Computed values

GdMoO₄Cl in No. 12
functional: r2SCAN shifted to the HSE06 gap
refractive index at 589 nm for light polarized along b: 1.92
refractive index nc at 589 nm: 2.04
index of refraction for 589 nm light polarized perpendicular to the bc-plane: 2.05